Simulation summary

crystal	method	remark	thermal conductivity at 300 K from Allen-Feldman theory [W m-1 K-1]	heat diffusivity at 300 K [mm²/s]
amorphous P15Te50S35	r2SCAN+rVV10	a learned potential made the glass; this method failed its lab check; its conductivities tend to be low	0.133	0.110